Calculated properties

compound; symmetry; method; elastic stiffness C11 [GPa]; elastic stiffness C12 [GPa]; elastic stiffness C13 [GPa]; elastic stiffness C22 [GPa]; elastic stiffness C23 [GPa]; elastic stiffness C33 [GPa]
Sr2GaSbP; P2_1/m; r2SCAN+rVV10; 57.3; 22.2; 20.2; 72.5; 29.7; 53.3